crystal & symmetry & theory & result \\
\hline
triclinic C$_{13}$H$_{8}$Br$_{2}$ClNO & P-1, No. 2 & r²SCAN+rVV10 & DOS effective mass m$_{d}$* of the conduction band 7.6 m_0; CB effective density of states at room temperature 5.3e+20 cm⁻³; energy separation to the next conduction band 0.17 eV; valence-band hole effective mass 7.3 m_0; DOS effective mass m*$_{DOS}$ (holes) 7.5 m_0; N$_{V}$ (300 K) 5.1e+20 cm⁻³ \\
rhombohedral barium silicofluoride & R-3m, No. 166 & r²SCAN & DOS effective mass m$_{d}$* of the conduction band 0.50 m_0; CB effective density of states at room temperature 9e+18 cm⁻³; energy separation to the next conduction band 1.25 eV; valence-band hole effective mass 3.5 m_0; DOS effective mass m*$_{DOS}$ (holes) 3.8 m_0; N$_{V}$ (300 K) 1.8e+20 cm⁻³ \\
vacancy-ordered double perovskite Rb₂RuCl₆ & - & r²SCAN+rVV10 & DOS effective mass m$_{d}$* of the conduction band 3.3 m_0; CB effective density of states at room temperature 1.5e+20 cm⁻³; separation between the lowest conduction band and the next one of the same spin 0.00 eV; separation between the spin-up and spin-down conduction band minima 1.21 eV; valence-band hole effective mass 5.8 m_0; DOS effective mass m*$_{DOS}$ (holes) 8.7 m_0 \\
Li4IBrCl2 & Pmn21 & r²SCAN+rVV10 & DOS effective mass m$_{d}$* of the conduction band 0.44 m_0; CB effective density of states at room temperature 7.4e+18 cm⁻³; energy separation to the next conduction band 1.17 eV; valence-band hole effective mass 1.6 m_0; DOS effective mass m*$_{DOS}$ (holes) 3.2 m_0; N$_{V}$ (300 K) 1.5e+20 cm⁻³ \\
KCr3Se3 & P63/m & r²SCAN & DOS effective mass m$_{d}$* of the conduction band 3.2 m_0; CB effective density of states at room temperature 1.5e+20 cm⁻³; separation between the lowest conduction band and the next one of the same spin 0.03 eV; valence-band hole effective mass 5.9 m_0; DOS effective mass m*$_{DOS}$ (holes) 9.2 m_0; N$_{V}$ (300 K) 7e+20 cm⁻³ \\
monoclinic Na$_{2}$CrMoO$_{4}$ & P2/m, No. 10 & r²SCAN+U & DOS effective mass m$_{d}$* of the conduction band 1.7 m_0; CB effective density of states at room temperature 5.5e+19 cm⁻³; separation between the lowest conduction band and the next one of the same spin 0.37 eV; valence-band hole effective mass 3.9 m_0; DOS effective mass m*$_{DOS}$ (holes) 15 m_0; N$_{V}$ (300 K) 1.4e+21 cm⁻³ \\
Na6SbP & P-6m2 & r²SCAN+rVV10 & DOS effective mass m$_{d}$* of the conduction band 0.13 m_0; CB effective density of states at room temperature 1.2e+18 cm⁻³; energy separation to the next conduction band 1.92 eV; valence-band hole effective mass 1.3 m_0; DOS effective mass m*$_{DOS}$ (holes) 3.4 m_0; N$_{V}$ (300 K) 1.6e+20 cm⁻³ \\
rhombohedral C$_{30}$H$_{41}$KO$_{6}$Si & R3m, No. 160 & r²SCAN+rVV10 & DOS effective mass m$_{d}$* of the conduction band 16 m_0; CB effective density of states at room temperature 1.7e+21 cm⁻³; energy separation to the next conduction band 0.00 eV; DOS effective mass m*$_{DOS}$ (holes) 14 m_0; N$_{V}$ (300 K) 1.4e+21 cm⁻³; VB1–VB2 splitting 1.60 eV \\
monoclinic BiZnCrO$_{5}$ & P2$_{1}$/c, No. 14 & r²SCAN+U & DOS effective mass m$_{d}$* of the conduction band 4.9 m_0; CB effective density of states at room temperature 2.7e+20 cm⁻³; separation between the lowest conduction band and the next one of the same spin 0.00 eV; separation between the spin-up and spin-down conduction band minima 0.88 eV; valence-band hole effective mass 5.5 m_0; DOS effective mass m*$_{DOS}$ (holes) 6.0 m_0 \\
monoclinic Dy$_{4}$B$_{4}$O$_{11}$F$_{2}$ & C2/c, No. 15 & r²SCAN & DOS effective mass m$_{d}$* of the conduction band 5.5 m_0; CB effective density of states at room temperature 3.2e+20 cm⁻³; energy separation to the next conduction band 0.02 eV; valence-band hole effective mass 5.3 m_0; DOS effective mass m*$_{DOS}$ (holes) 7.6 m_0; N$_{V}$ (300 K) 5.3e+20 cm⁻³ \\
rhombohedral K$_{2}$Ca(SO$_{4}$)$_{2}$ & R-3m, No. 166 & r²SCAN & DOS effective mass m$_{d}$* of the conduction band 0.70 m_0; CB effective density of states at room temperature 1.5e+19 cm⁻³; energy separation to the next conduction band 0.35 eV; valence-band hole effective mass 7.1 m_0; DOS effective mass m*$_{DOS}$ (holes) 7.7 m_0; N$_{V}$ (300 K) 5.4e+20 cm⁻³ \\
monoclinic TlSb$_{3}$S$_{5}$ & P2$_{1}$/c, No. 14 & r²SCAN+rVV10 & DOS effective mass m$_{d}$* of the conduction band 3.2 m_0; CB effective density of states at room temperature 1.4e+20 cm⁻³; energy separation to the next conduction band 0.00 eV; valence-band hole effective mass 1.6 m_0; DOS effective mass m*$_{DOS}$ (holes) 3.2 m_0; N$_{V}$ (300 K) 1.4e+20 cm⁻³ \\
orthorhombic Gd$_{7}$YO$_{12}$ & I2$_{1}$2$_{1}$2$_{1}$, No. 24 & r²SCAN & DOS effective mass m$_{d}$* of the conduction band 0.39 m_0; CB effective density of states at room temperature 6.1e+18 cm⁻³; separation between the lowest conduction band and the next one of the same spin 0.44 eV; separation between the spin-up and spin-down conduction band minima 0.19 eV; valence-band hole effective mass 8.4 m_0; DOS effective mass m*$_{DOS}$ (holes) 4.8 m_0 \\
CsLiHg2Cl6 & R-3 & r²SCAN+rVV10 & DOS effective mass m$_{d}$* of the conduction band 0.67 m_0; CB effective density of states at room temperature 1.4e+19 cm⁻³; energy separation to the next conduction band 0.85 eV; valence-band hole effective mass 5.0 m_0; DOS effective mass m*$_{DOS}$ (holes) 14 m_0; N$_{V}$ (300 K) 1.3e+21 cm⁻³ \\
tetragonal Bi$_{2}$Cu$_{2}$ZrO$_{4}$Se$_{2}$ & I4/mmm, No. 139 & r²SCAN & DOS effective mass m$_{d}$* of the conduction band 0.24 m_0; CB effective density of states at room temperature 3e+18 cm⁻³; energy separation to the next conduction band 0.84 eV; valence-band hole effective mass 0.90 m_0; DOS effective mass m*$_{DOS}$ (holes) 3.0 m_0; N$_{V}$ (300 K) 1.3e+20 cm⁻³ \\
rhombohedral Rb$_{2}$NaYbF$_{6}$ & R-3, No. 148 & r²SCAN & DOS effective mass m$_{d}$* of the conduction band 27 m_0; CB effective density of states at room temperature 3.6e+21 cm⁻³; separation between the lowest conduction band and the next one of the same spin 4.21 eV; DOS effective mass m*$_{DOS}$ (holes) 43 m_0; N$_{V}$ (300 K) 7e+21 cm⁻³; energy offset ΔE to the next same-spin valence band 0.00 eV \\
monoclinic Y$_{2}$MgCoO$_{6}$ & P2$_{1}$/c, No. 14 & r²SCAN+U & DOS effective mass m$_{d}$* of the conduction band 4.3 m_0; CB effective density of states at room temperature 2.2e+20 cm⁻³; separation between the lowest conduction band and the next one of the same spin 0.07 eV; valence-band hole effective mass 7.2 m_0; DOS effective mass m*$_{DOS}$ (holes) 7.8 m_0; N$_{V}$ (300 K) 5.4e+20 cm⁻³ \\